Simulation summary

Al2Si2O7 [C2/c, monoclinic], P_Si defect by DD-RSH-CAM => (-/+) CTL above the VBM 7.75 eV, (-/+) CTL below the CBM 1.95 eV
wurtz-stannite Li2CdSiS4, Mg_Li defect, in the growth that favours it most by r²SCAN with HSE06 band edges (remark: further charges may be stable) => midgap formation energy 0.06 eV
AgUVO6 [P2_1/c, monoclinic] by r²SCAN+rVV10 => compression modulus 58 GPa
SnAs4Se7 [P-3m1, trigonal], p-type transport by r²SCAN with spin–orbit coupling (remark: The undoped crystal's own electrons and holes change the coefficient by 10 μV/K or more up to 10¹⁸ per cm³ at 300 K, up to 10¹⁹ at 600 K and up to 10²⁰ at 900 K, and the second set's often at heavier doping and lower temperature too. Those values, of which some even have their sign reversed, hang on the gap, and on giving electrons and holes the same relaxation time. r2SCAN usually makes a gap too narrow. HSE06 gives these bands a gap of 0.42 eV) => 900 K Seebeck coefficient when doped to 1e+20 carriers per cubic centimeter 250 μV/K, 900 K Seebeck coefficient when doped to 1e+21 carriers per cubic centimeter 124 μV/K